First-principles data

With r2SCAN, harmonic, we obtain for trigonal FeCo₂Si₆ (P3̄m1) an upper-to-lower edge frequency ratio of the lowest phonon band gap (r2SCAN, 1 if no gap) of 1, a r2SCAN-calculated energy of zero-point motion of 51.3 meV per atom and a harmonic vibrational entropy at 298 K from r2SCAN of 198.9 J/(mol K).
Calculations on rhombohedral AcGaN (R3̄m) with r2SCAN, harmonic yield an upper-to-lower edge frequency ratio of the lowest phonon band gap (r2SCAN, 1 if no gap) of 1.37, a r2SCAN-calculated energy of zero-point motion of 39.5 meV per atom and a harmonic vibrational entropy at 298 K from r2SCAN of 92.7 J/(mol K).
Measurements on TiNi (phase not stated) find a standard entropy of 53.2 J/(mol K) (298 K). With r2SCAN, harmonic, we obtain for TiNi (P31m) an upper-to-lower edge frequency ratio of the lowest phonon band gap (r2SCAN, 1 if no gap) of 1, a r2SCAN-calculated energy of zero-point motion of 32.8 meV per atom and a harmonic vibrational entropy at 298 K from r2SCAN of 63.6 J/(mol K).
Calculations on ScHf3N2 (P-3m1) with r2SCAN, harmonic yield an upper-to-lower edge frequency ratio of the lowest phonon band gap (r2SCAN, 1 if no gap) of 1.36, a r2SCAN-calculated energy of zero-point motion of 48.8 meV per atom and a harmonic vibrational entropy at 298 K from r2SCAN of 157.2 J/(mol K).
With r2SCAN, harmonic, we obtain for cubic Mg₁₆TiAl₁₂ (I4̄3m) (element: Ti) an upper-to-lower edge frequency ratio of the lowest phonon band gap (r2SCAN, 1 if no gap) of 1.06, a r2SCAN-calculated energy of zero-point motion of 37.9 meV per atom, a harmonic vibrational entropy at 298 K from r2SCAN of 818 J/(mol K), an average vibrational frequency of Ti (r2SCAN) of 120 cm⁻¹, a ⟨F⟩_Ti (r²SCAN) of 45 N/m and a r2SCAN rms vibrational amplitude of Ti per Cartesian direction at 0 K of 0.0588 Å.
Calculations on monoclinic TlMn₂S₄ (P2/m) with r2SCAN, harmonic yield an upper-to-lower edge frequency ratio of the lowest phonon band gap (r2SCAN, 1 if no gap) of 1, a r2SCAN-calculated energy of zero-point motion of 33.3 meV per atom and a harmonic vibrational entropy at 298 K from r2SCAN of 246.4 J/(mol K).
With r2SCAN, harmonic, we obtain for Ca2InN (Cmcm) (element: In) an upper-to-lower edge frequency ratio of the lowest phonon band gap (r2SCAN, 1 if no gap) of 1, a r2SCAN-calculated energy of zero-point motion of 39.3 meV per atom, a harmonic vibrational entropy at 298 K from r2SCAN of 124.8 J/(mol K), an average vibrational frequency of In (r2SCAN) of 77 cm⁻¹, a ⟨F⟩_In (r²SCAN) of 51 N/m and a r2SCAN rms vibrational amplitude of In per Cartesian direction at 0 K of 0.0496 Å.
In the lab, ZrSiO4 (I41/amd) shows a standard entropy of 84 J/(mol K) (zircon, 298 K). With r2SCAN, harmonic, we obtain for zircon (ZrSiO₄) an upper-to-lower edge frequency ratio of the lowest phonon band gap (r2SCAN, 1 if no gap) of 1.07, a r2SCAN-calculated energy of zero-point motion of 88.7 meV per atom and a harmonic vibrational entropy at 298 K from r2SCAN of 85.2 J/(mol K).
With r2SCAN, harmonic, we obtain for RuSi2 (Cmce) an upper-to-lower edge frequency ratio of the lowest phonon band gap (r2SCAN, 1 if no gap) of 1, a r2SCAN-calculated energy of zero-point motion of 56.1 meV per atom and a harmonic vibrational entropy at 298 K from r2SCAN of 58.5 J/(mol K).
With r2SCAN, harmonic, we obtain for orthorhombic SrYCuS₃ (Pnma) an upper-to-lower edge frequency ratio of the lowest phonon band gap (r2SCAN, 1 if no gap) of 1.07, a r2SCAN-calculated energy of zero-point motion of 33.6 meV per atom and a harmonic vibrational entropy at 298 K from r2SCAN of 192.6 J/(mol K).
Calculations on Ti6C5 (C2/m) (element: C) with r2SCAN, harmonic yield an upper-to-lower edge frequency ratio of the lowest phonon band gap (r2SCAN, 1 if no gap) of 1.19, a r2SCAN-calculated energy of zero-point motion of 80.2 meV per atom, a harmonic vibrational entropy at 298 K from r2SCAN of 145 J/(mol K), an average vibrational frequency of C (r2SCAN) of 587 cm⁻¹, a ⟨F⟩_C (r²SCAN) of 250 N/m and a r2SCAN rms vibrational amplitude of C per Cartesian direction at 0 K of 0.0505 Å.
Calculations on monoclinic TeSO₄ (Cc) with r2SCAN, harmonic yield an upper-to-lower edge frequency ratio of the lowest phonon band gap (r2SCAN, 1 if no gap) of 1.07, a r2SCAN-calculated energy of zero-point motion of 72.4 meV per atom and a harmonic vibrational entropy at 298 K from r2SCAN of 132.6 J/(mol K).
With harmonic phonons (r2SCAN, with PBEsol+U's Born charges), we obtain for tetragonal Cs₂NiCl₅ (P4/mmm) an upper-to-lower edge frequency ratio of the lowest phonon band gap (r2SCAN, 1 if no gap) of 1.1, a r2SCAN-calculated energy of zero-point motion of 26.4 meV per atom, a harmonic vibrational entropy at 298 K from r2SCAN of 324.0 J/(mol K) and an isochoric heat capacity at 298 K from r2SCAN harmonic lattice dynamics of 189.6 J/(mol K).
Calculations on tetragonal Ti₄CuGa₅ (P4/m) with r2SCAN, harmonic yield an upper-to-lower edge frequency ratio of the lowest phonon band gap (r2SCAN, 1 if no gap) of 1, a r2SCAN-calculated energy of zero-point motion of 34.1 meV per atom and a harmonic vibrational entropy at 298 K from r2SCAN of 307 J/(mol K).
With r2SCAN, harmonic, we obtain for rhombohedral KNaBa₇Al₁₂O₂₄Te (R3m) an upper-to-lower edge frequency ratio of the lowest phonon band gap (r2SCAN, 1 if no gap) of 1.01, a r2SCAN-calculated energy of zero-point motion of 72.2 meV per atom and a harmonic vibrational entropy at 298 K from r2SCAN of 1007 J/(mol K).
Calculations on Li3TeF (Pm-3m) with r2SCAN, harmonic yield an upper-to-lower edge frequency ratio of the lowest phonon band gap (r2SCAN, 1 if no gap) of 1.28, a r2SCAN-calculated energy of zero-point motion of 39.9 meV per atom, a harmonic vibrational entropy at 298 K from r2SCAN of 141.5 J/(mol K) and a frequency of the octahedral rotation mode with the r²SCAN functional (negative means imaginary) of 170 cm⁻¹.
Calculations on triclinic Mg₂S₂Cl₃ (P1̄) with r2SCAN+rVV10, harmonic yield an upper-to-lower edge frequency ratio of the lowest phonon band gap (r2SCAN, 1 if no gap) of 1.13, a r2SCAN-calculated energy of zero-point motion of 39.8 meV per atom and a harmonic vibrational entropy at 298 K from r2SCAN of 203.7 J/(mol K).
Calculations on monoclinic Ga₃Al₅O₁₂ (Cm) with r2SCAN, harmonic yield an upper-to-lower edge frequency ratio of the lowest phonon band gap (r2SCAN, 1 if no gap) of 1, a r2SCAN-calculated energy of zero-point motion of 85.4 meV per atom and a harmonic vibrational entropy at 298 K from r2SCAN of 264 J/(mol K).
With r2SCAN, harmonic, we obtain for Sc3ZrN4 (Pm-3m) (element: Zr) an upper-to-lower edge frequency ratio of the lowest phonon band gap (r2SCAN, 1 if no gap) of 1, a r2SCAN-calculated energy of zero-point motion of 70.1 meV per atom, a harmonic vibrational entropy at 298 K from r2SCAN of 123.2 J/(mol K), an average vibrational frequency of Zr (r2SCAN) of 215 cm⁻¹, a ⟨F⟩_Zr (r²SCAN) of 275 N/m and a r2SCAN rms vibrational amplitude of Zr per Cartesian direction at 0 K of 0.0309 Å.
Calculations on tetragonal CaSnAs (P4/nmm) with r2SCAN+rVV10, harmonic yield an upper-to-lower edge frequency ratio of the lowest phonon band gap (r2SCAN, 1 if no gap) of 1.06, a r2SCAN-calculated energy of zero-point motion of 24.8 meV per atom and a harmonic vibrational entropy at 298 K from r2SCAN of 118.5 J/(mol K).
Calculations on monoclinic Dy₂Zr₂N₃ (C2/m) with r2SCAN, harmonic yield an upper-to-lower edge frequency ratio of the lowest phonon band gap (r2SCAN, 1 if no gap) of 1.47, a r2SCAN-calculated energy of zero-point motion of 52.2 meV per atom and a harmonic vibrational entropy at 298 K from r2SCAN of 164.5 J/(mol K).
With r2SCAN, harmonic, we obtain for NaBC (P63/mmc) an upper-to-lower edge frequency ratio of the lowest phonon band gap (r2SCAN, 1 if no gap) of 1, a r2SCAN-calculated energy of zero-point motion of 104.3 meV per atom and a harmonic vibrational entropy at 298 K from r2SCAN of 35.4 J/(mol K).
With r2SCAN, harmonic, we obtain for orthorhombic Be₂Ga₂O₅ (Ima2) an upper-to-lower edge frequency ratio of the lowest phonon band gap (r2SCAN, 1 if no gap) of 1, a r2SCAN-calculated energy of zero-point motion of 88.4 meV per atom and a harmonic vibrational entropy at 298 K from r2SCAN of 118.8 J/(mol K).
With r2SCAN, harmonic, we obtain for BiPd3O6 (Cmmm) an upper-to-lower edge frequency ratio of the lowest phonon band gap (r2SCAN, 1 if no gap) of 1, a r2SCAN-calculated energy of zero-point motion of 60.9 meV per atom and a harmonic vibrational entropy at 298 K from r2SCAN of 212 J/(mol K).